Simulation summary

We ran r²SCAN+U+rVV10 on the francium manganese chloride FrMnCl3 in P63/mmc, hexagonal and found that its electron effective mass m* is 4.40 m_0.
We ran LDA (VWN) on potassium metagallate (KGaO2) in P63/mmc, hexagonal and found that its electron effective mass m* is 0.32 m_0.
We ran WC on La2STeH2 in P-3m1, trigonal and found that its electron effective mass m* is 0.35 m_0.
We ran vdW-DF2 on MgBiSbF8 in Cm, monoclinic and found that its electron effective mass m* is 1.82 m_0.
When the lanthanum yttrium aluminum oxide LaY3Al4O12 in R32, rhombohedral is calculated with DFT-r2SCAN, the electron effective mass m* is 2.00 m_0.
We ran r²SCAN+U+rVV10 on the thallium lead manganese chloride TlPbMnCl5 in C2/c, monoclinic and found that its electron effective mass m* is 1.10 m_0.
We ran DFT-r2SCAN on the cesium silver oxide CsAgO2 in Pmmm, orthorhombic and found that its electron effective mass m* is 0.88 m_0.
We ran LMBJ on ordered LiMg0.5Hg0.5N in R3m, rhombohedral and found that its electron effective mass m* is 0.13 m_0.
When HgFeHF6 in P1, triclinic is calculated with r²SCAN+U, the electron effective mass m* is 0.89 m_0.
We ran r²SCAN+rVV10 on the rubidium tin bromide RbSn2Br5 in I4/mcm, tetragonal and found that its electron effective mass m* is 0.43 m_0.
When AuAlSe2 in R-3m is calculated with vdW-DF2, the electron effective mass m* is 0.11 m_0.
When the calcium tantalum nitride Ca2TaN3 in C2/c, monoclinic is calculated with DFT-r2SCAN, the electron effective mass m* is 0.52 m_0.